First-principles data

Fr2PoBr2Cl4 [I4/mmm] was studied in r²SCAN+rVV10, where its unit-cell volume equals 619.9 Å³, its number of atoms in the cell equals 18 and its volume per atom equals 34.44 Å³.

ordered Mg0.5Zn0.5SnO3 [R3] was studied in LDA, where its unit-cell volume (hexagonal axes, 30 atoms) equals 335.9 Å³ and its volume per atom equals 11.20 Å³.

MgPdPt4As [P4/mmm] was studied in r2SCAN, where its unit-cell volume (Z = 1) equals 110.9 Å³.

Within PET-OMat-S (machine-learned potential), LiSrP [P-6m2] is found to have a unit-cell volume (3 atoms) of 67.79 Å³.

Within r2SCAN, ordered Au2Ga0.4Al6.6N7 [P3m1] is found to have a unit-cell volume (80 atoms) of 915.2 Å³.

Pd3ZnO6 [Cmmm] was studied in HSE06, where its unit-cell volume equals 216.6 Å³, its number of atoms in the cell equals 20 and its volume per atom equals 10.83 Å³.

Within r2SCAN, ordered MoSi0.5Ge1.5 [Amm2] is found to have a unit-cell volume of 175.4 Å³ and a number of atoms in the cell of 12.

YMnSi [P4/nmm] was studied in PET-OMat-S (machine-learned potential), where its unit-cell volume (Z = 2) equals 110.1 Å³.

LiSr8Mn15Sb16 [Cm] was studied in r²SCAN+rVV10, where its unit-cell volume (80 atoms) equals 2221 Å³.

Within BEEF-vdW, BiCuOSe [P4/nmm] is found to have a unit-cell volume (8 atoms) of 146.1 Å³.

ZrRu4Al3 [P4/mmm] was studied in r2SCAN, where its unit-cell volume equals 114.5 Å³ and its number of formula units Z equals 1.

Within HSE06, HgSc2Se4 [P-42m] is found to have a unit-cell volume (7 atoms) of 209.7 Å³ and a volume per atom of 29.96 Å³.

Within optB88-vdW, β′-CdAg is found to have a unit-cell volume of 39.66 Å³ and a number of formula units Z of 1.

Sb2In2Se3Te3 [R3m] was studied in rev-vdW-DF2, where its unit-cell volume (hexagonal axes) equals 871.1 Å³ and its number of formula units Z equals 3.

HgMg3S3Te [P3m1] was studied in r2SCAN, where its unit-cell volume equals 207.9 Å³ and its number of formula units Z equals 1.

Within PET-OMAD-S (machine-learned potential), Cd3PbSe4 [Pm-3m] is found to have a unit-cell volume (8 atoms) of 190.7 Å³.

ZrN [P-6m2] was studied in PBE, where its unit-cell volume (Z = 1) equals 25.17 Å³.

Within r2SCAN, YbNi2P2 [I4/mmm] is found to have a unit-cell volume (10 atoms) of 137.1 Å³.

Within r2SCAN, AgInSb [P4/nmm] is found to have a unit-cell volume (6 atoms) of 152.3 Å³.

RbPdI2Br6 [P1] was studied in r²SCAN+rVV10, where its unit-cell volume (10 atoms) equals 364.2 Å³.

Within optB86b-vdW, SnH6C2P2O6 [P63] is found to have a unit-cell volume (Z = 2) of 421.3 Å³.

Within r2SCAN, Cs3ThO3I [P63/m] is found to have a unit-cell volume (16 atoms) of 589.4 Å³ and a volume per atom of 36.84 Å³.

CdNiF4 [P-421m] was studied in r²SCAN+U, where its unit-cell volume (Z = 2) equals 156.8 Å³ and its volume per atom equals 13.07 Å³.

Within rev-vdW-DF2, ZnSnS2 [P-6m2] is found to have a unit-cell volume of 218.6 Å³, a number of atoms in the cell of 8 and a volume per atom of 27.32 Å³.